{"formula": "BeB2O4", "sg": "I-42d", "xc": "r2SCAN", "volume of the conventional unit cell (28 atoms) [Å³]": 183.4, "volume per atom [Å³]": 6.550}
{"formula": "ZnV2O6 (zinc metavanadate)", "sg": "Amm2", "xc": "SOGGA", "cell volume [Å³]": 266.8, "number of formula units Z": 2, "volume per atom [Å³]": 14.82}
{"formula": "Sr2MnSiO6", "sg": "P2_1/m", "xc": "r2SCAN+U", "unit cell volume (20 atoms) [Å³]": 261.0}
{"formula": "GeSi3", "sg": "P-6m2", "xc": "GFN1-xTB (tight binding)", "volume of the unit cell (8 atoms) [Å³]": 180.6, "volume per atom [Å³]": 22.57}